PBEsol gives Ti₂FeCo₉ in P4/mmm, #123 a volume of the unit cell (12 atoms) of 131.6 Å³.
LDA predicts that Ge₃Si₃N₈ in R3, #146 has a volume of the unit cell (hexagonal axes) of 425.6 Å³, a number of formula units Z of 3 and a volume per atom of 10.13 Å³.
PBE gives InHF₂ in P4/mmm, #123 a volume of the unit cell (Z = 1) of 66.77 Å³ and a volume per atom of 16.69 Å³.
PBEsol gives LaIn in I4/mmm a volume of the unit cell (16 atoms) of 463.0 Å³.
PBEsol gives Bi2GaInSe6 in P-6m2 a volume of the unit cell of 280.9 Å³ and a number of formula units Z of 1.
PET-OMat-S (machine-learned potential) gives Y₂PdCu₃Ga₄ in P-4m2, #115 a volume of the unit cell (Z = 1) of 174.9 Å³.
r2SCAN+rVV10 gives Cs2TeSe3 in P21/c a volume of the unit cell of 970.3 Å³, a number of formula units Z of 4 and a volume per atom of 40.43 Å³.
PET-OMat-S (machine-learned potential) predicts that TaNbTiSi₆ in P2, #3 has a volume of the unit cell (Z = 1) of 131.1 Å³ and a volume per atom of 14.57 Å³.
PBE predicts that Nb₄TcRu₃ in Im-3m, #229 has a volume of the unit cell (Z = 2) of 256.0 Å³.
rev-vdW-DF2 predicts that Sn₃As₄ in P6₃/m, #176 has a volume of the unit cell of 472.9 Å³ and a number of formula units Z of 2.
r2SCAN+rVV10 gives Cs2PuSe3 in C2/c a volume of the unit cell of 960.0 Å³ and a number of atoms in the cell of 24.
r2SCAN gives MgZnPbTiO6 in R3 a volume of the unit cell (hexagonal axes, 30 atoms) of 336.6 Å³.
SevenNet-l3i5 (machine-learned potential) predicts that sodium titanium disulfide in R-3m, #166 has a volume of the unit cell (hexagonal axes, 12 atoms) of 221.9 Å³.
SG4 predicts that In₅GaAs₄Sb₂ in P3m1, #156 has a volume of the unit cell (Z = 1) of 351.1 Å³ and a volume per atom of 29.26 Å³.
r2SCAN+U gives RbFeO2 in I-42d a volume of the unit cell (16 atoms) of 271.2 Å³.
SCAN gives Ba₃ZrTi₂O₉ in P4mm, #99 a volume of the unit cell (15 atoms) of 202.2 Å³.